BaNi(SeO3)2 in C2/c by r²SCAN+U => electron effective mass in a direction tilted 3 degrees from the a axis 2.8 mₑ, electron effective mass along the b axis 5.6 mₑ
Rb3Mg2MnCl9 in P-3m1 by r²SCAN+U+rVV10 => m_e* in the ab plane 1.0 mₑ, effective mass of electrons along the crystallographic c axis 1.1 mₑ
RbMgScSe3 in P21/m by r²SCAN+rVV10 => electron effective mass along the b axis 0.44 mₑ, electron effective mass along [100] 1.7 mₑ, out-of-plane (⊥ ab) electron effective mass m* 14 mₑ
TlNpH2F8 in P-1 by r²SCAN+rVV10 => electron effective mass at 10° from the c axis 43 mₑ
C6H7AuN4 in P-1 by r²SCAN+rVV10 => electron mass 24° off the [01−1] direction 1.9 mₑ, electron mass 16° off the [111] direction 2.9 mₑ, electron effective mass in a direction tilted 12 degrees from the a axis 6.8 mₑ
Rb3LaAs2O6 in P-3m1 by r2SCAN meta-GGA => m_e* in the ab plane 2.1 mₑ, effective mass of electrons along the crystallographic c axis 3.2 mₑ
Rb3TaH8 in C2/c by r2SCAN meta-GGA => electron effective mass along the b axis 0.94 mₑ, electron mass 8° off the [101] direction 0.95 mₑ, electron mass 6° off the [10−1] direction 1.3 mₑ
TlBaNpS4 in I4mm by r²SCAN+rVV10 => m_e* in the ab plane 3.5 mₑ, effective mass of electrons along the crystallographic c axis 18 mₑ
MnSbSe2I in C2/m by r²SCAN+rVV10 => electron effective mass along the b axis 0.18 mₑ, electron mass 5° off the [101] direction 0.67 mₑ, electron mass 11° off the [10−1] direction 2.9 mₑ
BaCuFeF7 in Cc by r²SCAN+U => m_e* at 8° from the (100) plane normal 38 mₑ
LaCoN3 in C2/m by r2SCAN meta-GGA => electron effective mass along the b axis 1.5 mₑ, electron effective mass m_e* at 3° from the (001) normal 1.7 mₑ, electron effective mass in a direction tilted 3 degrees from the a axis 3.0 mₑ
Na2PtC2 in P-3m1 by r2SCAN meta-GGA => m_e* in the ab plane 0.36 mₑ, effective mass of electrons along the crystallographic c axis 0.081 mₑ
Ba2LaFe3O9 in P-3m1 by r²SCAN+U => m_e* in the ab plane 0.21 mₑ, effective mass of electrons along the crystallographic c axis 17 mₑ
C14H8AuFeN7 in C2/m by r²SCAN+rVV10 => electron effective mass in a direction tilted 6 degrees from the a axis 4.8 mₑ, electron effective mass along the b axis 7.7 mₑ, electron effective mass m_e* at 6° from the (001) normal 18 mₑ
SrHfO3 in P4/mbm by r2SCAN meta-GGA => m_e* in the ab plane 0.67 mₑ, effective mass of electrons along the crystallographic c axis 0.37 mₑ
2H-CrS2 by r²SCAN+rVV10 => m_e* in the ab plane 3.4 mₑ, effective mass of electrons along the crystallographic c axis 10 mₑ
Tl2CaPbO6 in R3 by r2SCAN meta-GGA => m_e* in the ab plane 0.20 mₑ, effective mass of electrons along the crystallographic c axis 0.22 mₑ
K3Ce3HfS8 in R-3m by r²SCAN+rVV10 => m_e* in the ab plane 0.65 mₑ, effective mass of electrons along the crystallographic c axis 2.0 mₑ
C3H5ClCu2N4S in C2/c by r²SCAN+rVV10 => electron effective mass at 9° from the c axis 14 mₑ, m_e* at 9° from the (100) plane normal 23 mₑ, electron effective mass along the b axis 31 mₑ
CsNaCd3O4 in Cm by r2SCAN meta-GGA => electron effective mass at 19° from the c axis 0.33 mₑ, conduction-band effective mass normal to that direction 0.25 mₑ
Hf3Pd4Sb4 in I-42m by r2SCAN meta-GGA => m_e* in the ab plane 0.31 mₑ, effective mass of electrons along the crystallographic c axis 0.82 mₑ
CuAlCl5 in C2/c by r²SCAN+rVV10 => m_e* at 8° from the (100) plane normal 1.3 mₑ, electron effective mass at 8° from the c axis 3.1 mₑ
FrCaI3 in P63/mmc by r²SCAN+rVV10 => m_e* in the ab plane 1.1 mₑ, effective mass of electrons along the crystallographic c axis 0.46 mₑ
FrNiInF6 in Imma by r²SCAN+U => electron effective mass along the b axis 0.52 mₑ, electron effective mass along [100] 0.56 mₑ, effective mass of electrons along the crystallographic c axis 0.57 mₑ
K2NaIrF6 in I4/m by r2SCAN meta-GGA => m_e* in the ab plane 2.6 mₑ, effective mass of electrons along the crystallographic c axis 1.8 mₑ
Tl3InAt4 in I4/mmm by r²SCAN+rVV10 => m_e* in the ab plane 0.25 mₑ, effective mass of electrons along the crystallographic c axis 0.26 mₑ
In2SnSe5 in P1 by r²SCAN+rVV10 => electron effective mass in a direction tilted 15 degrees from the a axis 0.18 mₑ, electron effective mass m_e* at 13° from the (001) normal 0.19 mₑ, electron mass 23° off the [1−10] direction 0.31 mₑ
C6H24F2N12O10P2 in P1 by r²SCAN+rVV10 => electron effective mass in a direction tilted 4 degrees from the a axis 6.8 mₑ, electron effective mass at 5° from the c axis 18 mₑ
La4N2S3 in Pnnm by r2SCAN meta-GGA => electron effective mass along [100] 0.65 mₑ, electron effective mass along the b axis 1.1 mₑ, effective mass of electrons along the crystallographic c axis 1.9 mₑ
K3NaMgCl6 in R-3c by r²SCAN+rVV10 => m_e* in the ab plane 0.44 mₑ, effective mass of electrons along the crystallographic c axis 0.42 mₑ
C19H38O7 in P1 by r²SCAN+rVV10 => m_e* at 15° from the (010) plane normal 1.0 mₑ, electron effective mass in a direction tilted 5 degrees from the a axis 1.4 mₑ, out-of-plane (⊥ ab) electron effective mass m* 37 mₑ
K2TiBr4Cl2 in C2/m by r²SCAN+rVV10 => electron effective mass along the b axis 1.6 mₑ, effective mass of electrons along the crystallographic c axis 2.3 mₑ, electron effective mass perpendicular to the bc plane 41 mₑ